Simulation summary

| formula | symmetry | system | method | remark | WF [eV] | measured |
|---|---|---|---|---|---|---|
| Cu₅Sn₂Te₇(001) | C2 | Cu termination above Te | r2SCAN+rVV10 | - | 4.64 | - |
| Rh₈Zn₅B₄(110) | Cmmm | Zn termination above Rh | r2SCAN | - | 4.38 | - |
| BaPtAuSn2 | P4/nmm | (100) surface, ending in BaPtAuSn2 over BaPtAuSn2 | r2SCAN | - | 3.74 | - |
| Sc₈C₂N₃(110) | C2/m | 11.0 Å slab | r2SCAN | - | 3.19 | - |
| V4MnFe3 | P4/mmm | (111) surface | r2SCAN | - | 4.22 | - |
| Hf3RhPd2Al3 | - | (10-10) film, about 12 Å thick (on the ordered crystal's own axes), with Ag for the outermost Pd | HISS | - | 3.93 | - |
| CuMnTeO₆(001) | P4₂nm | CuO₂ termination above TeO₂ | r2SCAN | - | 6.67 | - |
| Ba₈IrPtAu₂(010) | P2/m | a half layer of Ba₂Pt termination above Ba₂Au | r2SCAN | - | 2.19 | - |
| SrPt₄Ag(110) | F4̄3m | 2 Pt termination above SrPt₂Ag | r2SCAN | - | 4.77 | - |
| HfZrSbAs(112̄0) | P3̄m1 | 5.8 Å slab | rev-vdW-DF2 | - | 4.31 | - |
| Nb10Si7 | P-31m | (10-11) surface, ending in Nb over Si | r2SCAN | - | 3.85 | - |
| MoVS₄ | - | arsenic incorporated on the sulfur sublattice (As_{S}) (next to 2 Mo and 1 V) in a sheet, substitution level 1/24 | PBEsol | doubtful | 5.89 | - |
| AuBe5-type HfNi₅(100) | - | 2 Ni termination above Hf | r2SCAN | - | 4.61 | - |
| LaB₆(100) | Pm3̄m | La termination above B | r2SCAN | - | 2.03 | work function = 2.6 eV (single crystal, (100) face) |
| Zr₂FeCo₃(022̄1) | R3̄m | - | r2SCAN | - | 3.84 | - |
| AlB2-type MgB₂(0001) | P6/mmm | a half layer of Mg termination above 2 B | r2SCAN | - | 3.58 | - |
| MnNi₄Ge | - | thin film exposing the (100) face, ca. 11 Å thick, in the ordered crystal's own setting | PBEsol | - | 4.60 | - |
| V6GeSb | Pm-3 | (110) surface, ending in half a plane of GeSb over 2 V | r2SCAN | - | 4.40 | - |
| ScGe₃(010) | Cmcm | 2 Ge termination above Sc | r2SCAN | - | 5.01 | - |
| LaTi₂Ir₂(101) | I4/mmm | La termination above Ti | r2SCAN | - | 2.55 | - |
| NiFe(PO₄)₂(011̄2) | R3 | 2 O termination above O | r2SCAN | - | 7.95 | - |
| LiCuAl2 | Fm-3m | (100) surface | r2SCAN | - | 3.46 | - |
| Mn₂FeGe₃(010) | Cmmm | Ge termination above 2 Mn | r2SCAN | - | 4.46 | - |
| PtFeO₂ | - | thin film exposing the (112̄0) face, ca. 8 Å thick, in the ordered crystal's own setting | BEEF-vdW | - | 4.84 | - |
| orthorhombic perovskite CaVO₃(100) | - | 10.6 Å slab | LDA | doubtful | 3.88 | - |
| Mg₂FeIr₅B₂(110) | P4/mbm | 2 Fe termination above MgIr₂ | r2SCAN | - | 3.97 | - |
| Ni₂AuAgSn₄(010) | C2/m | 4.1 Å slab | PBEsol | - | 4.43 | - |
| Co3Si | Cmcm | (110) surface | r2SCAN | - | 4.38 | - |
| USbTe | P4/nmm | (100) surface, 4.2 Å film | PBEsol+SOC | doubtful: the run may have ended in a false, metastable or unconverged electronic or spin state | 4.39 | - |
| Ba | - | (0001) film, about 14 Å thick, with Ca for the outermost Ba | PBEsol+SOC | - | 2.58 | - |
| TiWB₃(111) | Cmcm | - | r2SCAN | - | 4.49 | - |
| UBC(100) | Cmcm | 5.4 Å slab | PBEsol+SOC | - | 3.63 | - |